* cubic Ta₃Se (space group Pm3̄n): HSE06 volume of the conventional unit cell 136.8 Å³, number of formula units Z 2, volume per atom 17.10 Å³